DFT results

With r²SCAN, we obtain for YAg3PdO4 (space group R3) a mean atomic volume of 15.7 Å³ per atom. Calculations on the (017) Ac3Cu4Si4 surface (space group Immm) with r²SCAN yield an E_vac − E_F of 3.35 eV. With r²SCAN, we obtain for AgSnGeS4 (space group Imma) an E_f of -0.29 eV per atom. Calculations on Cu3AuS2 (space group R32) with GGA-PBEsol (remark: without LO-TO splitting) yield a highest optical phonon frequency at Γ of 395 1/cm. Calculations on TiAuIn2 (space group P4/mmm) with r²SCAN yield a mean atomic volume of 19.1 Å³ per atom. Calculations on Sr2BeO3 (space group Cmce) with HSE yield a theoretical band gap of 5.50 eV. With SCAN+rVV10, we obtain for La2NiPtSi2 (space group Pc) a theoretical band gap of 0.00 eV. With r²SCAN, we obtain for AlVO4 (space group P2/c) (at 3 GPa) a lowest zone-center optical phonon frequency (negative if imaginary) of 136.0 1/cm, an average high-frequency dielectric constant of 6.267 and an orientationally averaged refractive index in the long-wavelength limit of 2.503. With r2SCAN + SOC, we obtain for silver ditungstate (Ag2W2O7) (space group P-1) a thermoelectric power of the undoped crystal at 900 K with density-of-states scattering of -887 μV/K. With r²SCAN, we obtain for rock-salt titanium mononitride (space group Fm-3m) an E_f of -1.94 eV per atom. When it is measured, the formation enthalpy is -338 kJ/mol (cubic, 298 K). With r²SCAN, we obtain for BeCu on GaN(000-1) an interface energy of 0.25 J m-2. Calculations on FeCo4Ni4 (space group I4/mmm) with r²SCAN yield a V_zz(Ni) of 0.76 ×10²¹ V/m², a η_Q(Ni) of 0.50, an absolute value of eQV_zz/h at the nickel nucleus of 2.98 MHz and a highest zero-field quadrupole resonance frequency of the Ni nuclei of 1.55 MHz.